DFT results

At the the study of a defect (r2SCAN, against HSE06's band edges) level, interstitial Cl in Zn2SiO4 (space group I-42d) shows a defect formation energy at mid-gap under the most favorable growth conditions of 4.78 eV and a midgap interstitial formation energy E_form relative to the elemental phase of 3.58 eV.
At the the study of a defect (r2SCAN, against HSE06's band edges, with one trapped carrier's self-interaction removed) level, the Li_Mg defect in rocksalt magnesium oxide shows a defect formation energy at mid-gap under the most favorable growth conditions of -0.78 eV.
According to the study of a defect (r2SCAN, against HSE06's band edges), the H_i defect in orthorhombic Cs3TaO4 (space group Pnma) has a defect formation energy at mid-gap under the most favorable growth conditions of 0.36 eV.
At the the study of a defect (r2SCAN, against HSE06's band edges) level, interstitial Cl in ilmenite-type MgGeO3 (space group R-3) shows a defect formation energy at mid-gap under the most favorable growth conditions of 7.70 eV and an E_f(Cl_i) at E_F = E_VBM + E_g/2 with μ_Cl at its elemental value of 6.50 eV.